Computed values

F6 Mn1 V1 [#148]; PBEsol (remark: not the ground state); shear sound speed (polycrystalline): 2.442 km/s; Debye temperature from elastic constants: 328.4 K
Al1 Co3 Cu2 Ni6 [#71]; EAM (force field); shear sound speed (polycrystalline): 2.771 km/s; Debye temperature from elastic constants: 409.6 K
Mn1 O6 Sn2 Zn1 [#146]; PBEsol; shear sound speed (polycrystalline): 2.542 km/s; Debye temperature from elastic constants: 376.5 K
LuWN3 [Pm]; PBEsol; shear sound speed (polycrystalline): 2.400 km/s; Debye temperature from elastic constants: 329.7 K
Co1 Mo1 Nb1 Ti1 [#44]; PBEsol; shear sound speed (polycrystalline): 2.769 km/s; Debye temperature from elastic constants: 379.2 K
As3 Cd4 P5 [#3]; PBEsol; shear sound speed (polycrystalline): 2.220 km/s; Debye temperature from elastic constants: 260.0 K
Cu1 O5 Sr3 Zn1 [#44]; PBEsol; shear sound speed (polycrystalline): 3.220 km/s; Debye temperature from elastic constants: 443.4 K
Mg3 Ni1 O4 [#65]; PBEsol; shear sound speed (polycrystalline): 5.149 km/s; Debye temperature from elastic constants: 809.5 K